DFT results

L10 FePt [P4/mmm, #123] (at 6 GPa) was studied in PBEsol+DMFT, where its calculated electronic band gap equals 0.00 eV.
cubic HfRh3B [Pm-3m, #221] was studied in B3LYP, where its calculated electronic band gap equals 0.00 eV.